DFT results

BaCu2P4 (space group Fddd), O substituting for P, 1 in 24; WC; N(E) within ~0.4 eV of EF 0.183 states/eV per atom